Formula  Space group  System  Functional  Result
monoclinic AgPt2Sr2  C2/c, No. 15  -  r2SCAN  worst-axis resistivity scaling figure of merit ρ_0 × λ 37.5 ×10⁻¹⁶ Ω m²
hexagonal La3WO9B  P63, No. 173  conduction-band electrons  HSE06 + SOC  maximum PF/τ at room temperature 5.7 ×10¹⁰ W/(m K² s); maximum PF/τ at 600 K 8.1 ×10¹⁰ W/(m K² s); maximum PF/τ at 900 K 8.0 ×10¹⁰ W/(m K² s)
Rb2KCdF6  P21/c  -  r2SCAN  cadmium 4d density of states at the Fermi energy per eV per cadmium atom 1.61; fluorine 2p density of states at the Fermi energy per eV per fluorine atom 1.15
monoclinic Na2CS3  C2/c, No. 15  -  r2SCAN  K/μ 2.66; longitudinal wave speed c_L 3.66 km/s; S-wave velocity V_S 1.83 km/s; average sound velocity 2.06 km/s; θ_Debye 220 K; κ_L,min 0.53 W/(m·K)
CuMnIn4S8  R3m  -  r2SCAN + SOC  orbital moment μ_L of Cu for spins parallel to the c axis 0.019 μB; orbital magnetic moment of copper with spins along the a axis 0.023 μB
cubic InAuCuLa  F-43m, No. 216  -  r2SCAN  N(E_F) with SOC 0.40 per eV per atom
tetragonal Ca5Si2As  I4/mcm, No. 140  -  r2SCAN  shear modulus G 34.3 GPa; Young's modulus E 82.1 GPa; ν 0.20; crystallographic density D_x 2.62 g/cm³; bulk modulus −V(∂P/∂V) 44.3 GPa; universal anisotropic index 0.22
orthorhombic CoZr3Si2  Pnma, No. 62  -  r2SCAN  first-neighbor distance r(Co–Si) 2.31 Å; first-neighbor distance r(Zr–Co) 2.59 Å; first-neighbor distance r(Zr–Si) 2.76 Å